DFT results

crystal  symmetry  system  method  remark  result  measured
orthorhombic F3KMn  Pnma, #62  -  r2SCAN+U  -  Neel temperature 79 K; mean field temperature 112 K; Curie Weiss temperature -120 K; magnon bandwidth 12 meV; fastest magnon speed 4.3 km/s  Néel temperature 88 K; F3KMn (Pm-3m): Curie-Weiss temperature -158 K
KNaTl2O2  Cm  -  r2SCAN meta-GGA  -  energy above hull 17 meV/atom; cohesive energy 3.04 eV/atom; density 6.32 g/cm³; formation energy with spin-orbit coupling -1.048 eV/atom  -
monoclinic La3O12Sc4Y  Pm, #6  -  r2SCAN meta-GGA  -  largest shear thickness coupling k2 0.5 %; largest clamped film e31f 0.33 C/m²; largest harvesting figure 0.41 GPa  -
CoCuAs  P4/nmm  -  DFT (PBEsol)  -  elastic constant C44 -6.40 GPa; largest spin moment on one atom 0.129 μB  -
tetragonal CoO4Sb2  P42/m, #84  -  r2SCAN+U  -  sizes of spin moments (with spin-orbit coupling, Co) 2.61 μB  -
trigonal O6SeSrV  P-31c, #163  T = 600 K  r2SCAN meta-GGA  -  lattice thermal conductivity within one 100 nm grain (a) 2.6 W/(m K); lattice thermal conductivity within one 100 nm grain (b) 2.6 W/(m K); lattice thermal conductivity within one 100 nm grain (c) 1.4 W/(m K)  -
monoclinic Ag2S6TiV2  C2/m, #12  -  r2SCAN meta-GGA  -  calculated band gap 0.12 eV  -
Tb2Sn2O7  Fd-3m  -  r2SCANh  without LO-TO splitting  top optical phonon 760 cm⁻¹  -
tetragonal Bi2In3P  P4/mmm, #123  -  DFT-LDA  -  density of states within about 0.2 eV of the Fermi level 0.541 states/eV per atom  -
Y6PtO12  R-3  -  r2SCAN meta-GGA  -  mean Bader charge (Y) 2.23 e; mean Bader charge (Pt) 1.98 e; mean Bader charge (O) -1.28 e  -
monoclinic PSc3Te  P21/m, #11  -  r2SCAN meta-GGA  -  elastic constant (C46) 0.9 GPa  -
tetragonal CuPt3Sb4Sr2  P-4m2, #115  -  r2SCAN meta-GGA  -  permittivity at 633 nm (ε1) -2.5; permittivity at 633 nm (ε2) 8.4  -
AlGeP  P3m1  -  r2SCAN + spin-orbit coupling  The undoped crystal's own electrons and holes change the coefficient by 10 μV/K or more up to 10¹⁸ per cm³ at 900 K, and the second set's often at heavier doping and lower temperature too. Those values hang on the gap, and on giving electrons and holes the same relaxation time. r2SCAN usually makes a gap too narrow. HSE06 gives these bands a gap of 1.20 eV  undoped Seebeck coefficient (a, 600 K) 130 μV/K; undoped Seebeck coefficient (a, 900 K) 42 μV/K; undoped Seebeck coefficient (c, 600 K) -954 μV/K; undoped Seebeck coefficient (c, 900 K) -718 μV/K  -
rhombohedral SeSr  R3m, #160  -  HSE06 hybrid DFT  -  calculated band gap 3.22 eV  SeSr (NaCl type, Fm-3m): band gap 3.81 eV (single crystal, 2 K, indirect, X conduction band to Gamma valence band)
orthorhombic Cu5La2Pt5  Pmmm, #47  -  r2SCAN meta-GGA  -  mean Bader basin volume (La) 20.3 Å³; mean Bader basin volume (Pt) 20.4 Å³; mean Bader basin volume (Cu) 12.1 Å³  -
cubic Ca3Ge2Ni6  Im-3m, #229  -  r2SCAN meta-GGA  -  electrons per atom (filled shells, Ni 3d) 9.0; band centre from the Fermi level (filled shells, Ni 3d) -1.76 eV; electrons per atom (filled shells, Ge 4s) 1.6; band centre from the Fermi level (filled shells, Ge 4s) -9.42 eV; electrons per atom (filled shells, Ge 4p) 3.4; band centre from the Fermi level (filled shells, Ge 4p) -3.74 eV  -